Simulation summary

Task: estimate the r2SCAN meta-GGA result for Ta12Os3Ir (I4/mmm).
Answer: unit cell volume (Z = 2) 542.8 Å³

Q: What does MACE-MPA-0 (machine-learned potential) give for Mg3Mn2HgSe6 (P3m1) (remark: not the ground state)?
A: The volume of the conventional unit cell (12 atoms) is 330.5 Å³.

Task: estimate the rev-vdW-DF2 result for HfVSn3S10 (P3m1).
Answer: cell volume (Z = 1) 325.0 Å³ and volume per atom 21.66 Å³

Q: What does SevenNet-l3i5 (machine-learned potential) give for Mo$_{2}$Al (P$\bar{3}$m1, #164)?
A: The volume of the unit cell is 46.01 Å³ and the number of formula units Z is 1.

Q: What does r2SCAN+rVV10 give for BeCdGe$_{2}$As$_{4}$ (I$\bar{4}$, #82)?
A: The cell volume (16 atoms) is 354.9 Å³.

Q: What does optB88-vdW give for Mg$_{2}$NiCu$_{3}$ (R$\bar{3}$m, #166)?
A: The unit cell volume (hexagonal axes, Z = 3) is 251.5 Å³ and the volume per atom is 13.97 Å³.

Q: What does PET-OMat-S (machine-learned potential) give for SrPbAs (Cmcm, #63)?
A: The cell volume V (12 atoms) is 366.9 Å³.

Task: estimate the r2SCAN+U result for CuMnF$_{6}$ (P$\bar{1}$, #2).
Answer: unit-cell volume (8 atoms) 92.24 Å³

Q: What does DFT (PBEsol) give for CaCd$_{2}$P$_{2}$ (P$\bar{3}$m1, #164)?
A: The cell volume (Z = 1) is 108.5 Å³.

Task: estimate the DFT (PBEsol) result for cesium auride (Fm$\bar{3}$m, #225).
Answer: volume of the conventional unit cell 361.7 Å³, number of formula units Z 4 and volume per atom 45.21 Å³

Q: What does r2SCAN meta-GGA give for PbPaF$_{6}$ (Fm$\bar{3}$m, #225)?
A: The cell volume V is 808.6 Å³ and the number of formula units Z is 4.

Q: What does vdW-DF-cx give for sillenite-type Bi$_{12}$TiO$_{20}$?
A: The volume of the unit cell is 1041 Å³ and the number of atoms in the cell is 66.

Task: estimate the r2SCANh result for CoB2O4 (C2/c).
Answer: unit-cell volume 218.4 Å³, number of atoms in the cell 28 and volume per atom 7.800 Å³

Task: estimate the DFT (PBEsol) result for MgZr$_{3}$Ti$_{2}$ (P4/mmm, #123).
Answer: unit cell volume 122.7 Å³, number of formula units Z 1 and volume per atom 20.46 Å³

Task: estimate the MACE-MPA-0 (machine-learned potential) result for Hf$_{4}$CuZn (P4/mmm, #123).
Answer: volume of the conventional unit cell (6 atoms) 115.6 Å³ and volume per atom 19.26 Å³

Q: What does r2SCAN meta-GGA give for Sr$_{2}$CPNIBr (Pm, #6)?
A: The unit cell volume (14 atoms) is 403.9 Å³ and the volume per atom is 28.85 Å³.

Task: estimate the PET-OMat-S (machine-learned potential) result for Mn6SnGeC2 (P4/mmm).
Answer: unit cell volume 114.3 Å³ and number of atoms in the cell 10

Q: What does SevenNet-l3i5 (machine-learned potential) give for scandium aluminate (R3c, #161)?
A: The cell volume V (hexagonal axes, Z = 6) is 301.5 Å³ and the volume per atom is 10.05 Å³.

Task: estimate the r2SCAN+rVV10 result for LaY$_{2}$Te$_{4}$ (Cmcm, #63).
Answer: unit cell volume (Z = 4) 928.8 Å³ and volume per atom 33.17 Å³

Task: estimate the DFT-LDA result for Ti$_{2}$V$_{2}$GeSi (P4mm, #99).
Answer: cell volume V (6 atoms) 84.29 Å³ and volume per atom 14.05 Å³

Q: What does SevenNet-0 (machine-learned potential) give for WMo$_{2}$Cr (P4/mmm, #123)?
A: The volume of the unit cell is 59.90 Å³ and the number of formula units Z is 1.

Q: What does rVV10 give for Hf$_{2}$PtS$_{6}$ (P$\bar{3}$m1, #164)?
A: The unit cell volume is 194.5 Å³ and the number of formula units Z is 1.

Q: What does r2SCAN meta-GGA give for HfZrNbSb (I4/mmm, #139)?
A: The conventional cell volume (Z = 4) is 334.1 Å³.

Q: What does r2SCAN meta-GGA give for YScN2 (Pna21)?
A: The cell volume (16 atoms) is 244.6 Å³.